LaMoRuP2 in I-4m2, #119 | DFT (r2SCAN) | energy above hull: 123 meV/atom | cohesive energy: 5.49 eV/atom | states at Fermi level: 0.65 per eV per atom | unenhanced Sommerfeld coefficient: 7.65 mJ/(mol K²) | density: 7.27 g/cm³
Ni18Ta71Ti11 amorphous alloy | DFT (r2SCAN) (remark: a learned potential made the glass) | states at Fermi level: 0.87 per eV per atom | bare Sommerfeld coefficient: 2.5 ×10⁻⁴ k_B/K per atom
YAuZn2 in Cmcm, #63 | DFT (r2SCAN) | energy above hull: 13 meV/atom | cohesive energy: 3.21 eV/atom | states at Fermi level: 0.59 per eV per atom | unenhanced Sommerfeld coefficient: 5.60 mJ/(mol K²) | density: 9.22 g/cm³ | formation energy with spin-orbit coupling: -0.608 eV/atom
cubic thulium dihydride (TmH2) | DFT (r2SCAN) | isochoric heat capacity (50 K): 12.0 J/(mol K) | isochoric heat capacity (100 K): 20.4 J/(mol K) | isochoric heat capacity (200 K): 24.9 J/(mol K) | isochoric heat capacity (298 K): 32.1 J/(mol K) | isochoric heat capacity (600 K): 54.3 J/(mol K) | isochoric heat capacity (1000 K): 65.7 J/(mol K)